## orthorhombic TiPt3Cu2 (Cmmm)
r2SCAN results
unscreened Drude plasma frequency ħω_p: 4.55 eV
minimum Drude plasma frequency over polarization directions: 3.98 eV
solar-weighted absorptance of an optically thick sample: 40 %
luminous transmittance of a 10 nm thick film: 12 %
hyperbolic bandwidth: 0.00 eV
mean imaginary part of the interband dielectric function from 800 to 2500 nm: 31

## La2CuGe6 (Amm2)
r2SCAN results
unscreened Drude plasma frequency ħω_p: 3.67 eV
minimum Drude plasma frequency over polarization directions: 2.23 eV
energy of the lowest plasmon mode: 14.71 eV
localized surface plasmon resonance quality factor −ε1/ε2 at 633 nm: 0.26
solar-weighted absorptance of an optically thick sample: 38 %

## PrPtSn (P-62m)
r2SCAN results
unscreened Drude plasma frequency ħω_p: 2.45 eV
minimum Drude plasma frequency over polarization directions: 1.95 eV
energy of the lowest plasmon mode: 13.64 eV
solar-weighted absorptance of an optically thick sample: 48 %
luminous transmittance of a 10 nm thick film: 24 %
hyperbolic bandwidth: 0.00 eV

## tetragonal BaMg2Sn2 (I4/mmm)
r2SCAN results
unscreened Drude plasma frequency ħω_p: 2.07 eV
minimum Drude plasma frequency over polarization directions: 2.01 eV
energy of the lowest plasmon mode: 11.26 eV
solar-weighted absorptance of an optically thick sample: 52 %
luminous transmittance of a 10 nm thick film: 20 %
hyperbolic bandwidth: 0.00 eV